Simulation summary

Crystal	Method	Remark	Result
Ge₃₅Sb₁₄Se₅₁ glass	r²SCAN+rVV10	a learned potential made the glass	vibrational specific heat (harmonic, T = 100 K) 0.216 J/(g K); vibrational specific heat (harmonic, T = 150 K) 0.255 J/(g K); vibrational specific heat (harmonic, T = 200 K) 0.273 J/(g K); vibrational specific heat (harmonic, T = 250 K) 0.282 J/(g K); vibrational specific heat (harmonic, T = 300 K) 0.288 J/(g K); vibrational specific heat (harmonic, T = 400 K) 0.294 J/(g K)
Zr₀.₈₅La₀.₁₅O₁.₁₇₂N₀.₅₀₂ glass	r²SCAN+rVV10	a learned potential made the glass	vibrational specific heat (harmonic, T = 500 K) 0.484 J/(g K); vibrational specific heat (harmonic, T = 600 K) 0.499 J/(g K)
amorphous Si39Ca37B24 oxide	r²SCAN+rVV10	a learned potential made the glass	vibrational specific heat (harmonic, T = 500 K) 0.960 J/(g K); vibrational specific heat (harmonic, T = 600 K) 1.02 J/(g K)
Ge₂₆Te₁₈Se₅₆ glass	r²SCAN+rVV10	a learned potential made the glass	vibrational specific heat (harmonic, T = 500 K) 0.284 J/(g K); vibrational specific heat (harmonic, T = 600 K) 0.286 J/(g K)
amorphous Hf55Si26Al19 oxide	r²SCAN+rVV10	a learned potential made the glass	vibrational specific heat (harmonic, T = 100 K) 0.139 J/(g K); vibrational specific heat (harmonic, T = 150 K) 0.211 J/(g K); vibrational specific heat (harmonic, T = 200 K) 0.271 J/(g K); vibrational specific heat (harmonic, T = 250 K) 0.319 J/(g K); vibrational specific heat (harmonic, T = 300 K) 0.356 J/(g K); vibrational specific heat (harmonic, T = 400 K) 0.407 J/(g K)
Ge₂₁As₂₀S₅₉ glass	r²SCAN+rVV10	a learned potential made the glass	vibrational specific heat (harmonic, T = 500 K) 0.486 J/(g K); vibrational specific heat (harmonic, T = 600 K) 0.492 J/(g K)
amorphous Sb20Ag15Ge15Se50	r²SCAN+rVV10	a learned potential made the glass	vibrational specific heat (harmonic, T = 500 K) 0.271 J/(g K); vibrational specific heat (harmonic, T = 600 K) 0.272 J/(g K)
(SiO₂)₀.₈₆₄(Na₂O)₀.₁₃₆ glass	r²SCAN+rVV10	a learned potential made the glass; the cells have voids	vibrational specific heat (harmonic, T = 500 K) 0.995 J/(g K); vibrational specific heat (harmonic, T = 600 K) 1.05 J/(g K)
Ge₄₇Te₂₃S₃₀ glass	r²SCAN+rVV10	a learned potential made the glass	vibrational specific heat (harmonic, T = 100 K) 0.224 J/(g K); vibrational specific heat (harmonic, T = 150 K) 0.272 J/(g K); vibrational specific heat (harmonic, T = 200 K) 0.297 J/(g K); vibrational specific heat (harmonic, T = 250 K) 0.311 J/(g K); vibrational specific heat (harmonic, T = 300 K) 0.319 J/(g K); vibrational specific heat (harmonic, T = 400 K) 0.329 J/(g K)
(HfO₂)₀.₅₄₈(ZrO₂)₀.₂₆₉(Al₂O₃)₀.₀₇₅(TiO₂)₀.₁₀₈ glass	r²SCAN+rVV10	a learned potential made the glass	vibrational specific heat (harmonic, T = 100 K) 0.136 J/(g K); vibrational specific heat (harmonic, T = 150 K) 0.211 J/(g K); vibrational specific heat (harmonic, T = 200 K) 0.272 J/(g K); vibrational specific heat (harmonic, T = 250 K) 0.318 J/(g K); vibrational specific heat (harmonic, T = 300 K) 0.352 J/(g K); vibrational specific heat (harmonic, T = 400 K) 0.396 J/(g K)
Sb₁₅Te₈₅ glass	r²SCAN+rVV10	a learned potential made the glass	vibrational specific heat (harmonic, T = 100 K) 0.169 J/(g K); vibrational specific heat (harmonic, T = 150 K) 0.183 J/(g K); vibrational specific heat (harmonic, T = 200 K) 0.189 J/(g K); vibrational specific heat (harmonic, T = 250 K) 0.192 J/(g K); vibrational specific heat (harmonic, T = 300 K) 0.193 J/(g K); vibrational specific heat (harmonic, T = 400 K) 0.195 J/(g K)
P₁₀Te₆₄Se₂₆ glass	r²SCAN+rVV10	a learned potential made the glass	vibrational specific heat (harmonic, T = 100 K) 0.185 J/(g K); vibrational specific heat (harmonic, T = 150 K) 0.207 J/(g K); vibrational specific heat (harmonic, T = 200 K) 0.218 J/(g K); vibrational specific heat (harmonic, T = 250 K) 0.224 J/(g K); vibrational specific heat (harmonic, T = 300 K) 0.228 J/(g K); vibrational specific heat (harmonic, T = 400 K) 0.231 J/(g K)
non-crystalline Fe₄₅Co₁₈Nb₁₁B₂₆	r²SCAN	a learned potential made the glass	vibrational specific heat (harmonic, T = 500 K) 0.475 J/(g K); vibrational specific heat (harmonic, T = 600 K) 0.484 J/(g K)
(SiO₂)₀.₇₆₅(P₂O₅)₀.₁₈₅(Y₂O₃)₀.₀₄₉ glass	r²SCAN+rVV10	a learned potential made the glass	vibrational specific heat (harmonic, T = 500 K) 0.901 J/(g K); vibrational specific heat (harmonic, T = 600 K) 0.960 J/(g K)
Si₀.₆₄Mg₀.₃₆O₁.₀₁₇N₀.₄₁₅ glass	r²SCAN+rVV10	a learned potential made the glass	vibrational specific heat (harmonic, T = 100 K) 0.243 J/(g K); vibrational specific heat (harmonic, T = 150 K) 0.413 J/(g K); vibrational specific heat (harmonic, T = 200 K) 0.557 J/(g K); vibrational specific heat (harmonic, T = 250 K) 0.675 J/(g K); vibrational specific heat (harmonic, T = 300 K) 0.772 J/(g K); vibrational specific heat (harmonic, T = 400 K) 0.913 J/(g K)
Si₁₀Te₉₀ glass (at.%)	r²SCAN+rVV10	a learned potential made the glass	vibrational specific heat (harmonic, T = 100 K) 0.169 J/(g K); vibrational specific heat (harmonic, T = 150 K) 0.188 J/(g K); vibrational specific heat (harmonic, T = 200 K) 0.197 J/(g K); vibrational specific heat (harmonic, T = 250 K) 0.202 J/(g K); vibrational specific heat (harmonic, T = 300 K) 0.204 J/(g K); vibrational specific heat (harmonic, T = 400 K) 0.208 J/(g K)
(SiO₂)₀.₆₃₄(B₂O₃)₀.₂₂(SrO)₀.₁₄₆ glass	r²SCAN+rVV10	a learned potential made the glass	vibrational specific heat (harmonic, T = 500 K) 0.921 J/(g K); vibrational specific heat (harmonic, T = 600 K) 0.986 J/(g K)
(Al₂O₃)₀.₅₀₄(HfO₂)₀.₄₉₆ glass	r²SCAN+rVV10	a learned potential made the glass	vibrational specific heat (harmonic, T = 500 K) 0.547 J/(g K); vibrational specific heat (harmonic, T = 600 K) 0.572 J/(g K)
amorphous Si95C5 at 2.349 g/cm³	r²SCAN+rVV10	a learned potential made the glass	vibrational specific heat (harmonic, T = 100 K) 0.290 J/(g K); vibrational specific heat (harmonic, T = 150 K) 0.456 J/(g K); vibrational specific heat (harmonic, T = 200 K) 0.581 J/(g K); vibrational specific heat (harmonic, T = 250 K) 0.667 J/(g K); vibrational specific heat (harmonic, T = 300 K) 0.726 J/(g K); vibrational specific heat (harmonic, T = 400 K) 0.797 J/(g K)
(Ga₂O₃)₀.₂₁₃(In₂O₃)₀.₂₀₆(SnO₂)₀.₄₁₁(ZnO)₀.₁₇ glass	r²SCAN+rVV10	a learned potential made the glass	vibrational specific heat (harmonic, T = 500 K) 0.475 J/(g K); vibrational specific heat (harmonic, T = 600 K) 0.490 J/(g K)
Sb₂₈Se₇₂ glass	r²SCAN+rVV10	a learned potential made the glass	vibrational specific heat (harmonic, T = 500 K) 0.270 J/(g K); vibrational specific heat (harmonic, T = 600 K) 0.272 J/(g K)
(Ta₂O₅)₀.₃₅₁(BaO)₀.₂₅₇(TiO₂)₀.₂₃(ZrO₂)₀.₁₆₂ glass	r²SCAN+rVV10	a learned potential made the glass	vibrational specific heat (harmonic, T = 500 K) 0.394 J/(g K); vibrational specific heat (harmonic, T = 600 K) 0.408 J/(g K)
Y₀.₃₈Al₀.₃₄Hf₀.₂₈O₀.₇₅₃N₀.₅₉₁ glass	r²SCAN+rVV10	a learned potential made the glass	vibrational specific heat (harmonic, T = 100 K) 0.151 J/(g K); vibrational specific heat (harmonic, T = 150 K) 0.231 J/(g K); vibrational specific heat (harmonic, T = 200 K) 0.295 J/(g K); vibrational specific heat (harmonic, T = 250 K) 0.344 J/(g K); vibrational specific heat (harmonic, T = 300 K) 0.381 J/(g K); vibrational specific heat (harmonic, T = 400 K) 0.428 J/(g K)
(ZrO₂)₀.₄₆₁(HfO₂)₀.₄₁₆(La₂O₃)₀.₁₂₄ glass	r²SCAN+rVV10	a learned potential made the glass	vibrational specific heat (harmonic, T = 100 K) 0.146 J/(g K); vibrational specific heat (harmonic, T = 150 K) 0.218 J/(g K); vibrational specific heat (harmonic, T = 200 K) 0.272 J/(g K); vibrational specific heat (harmonic, T = 250 K) 0.312 J/(g K); vibrational specific heat (harmonic, T = 300 K) 0.341 J/(g K); vibrational specific heat (harmonic, T = 400 K) 0.377 J/(g K)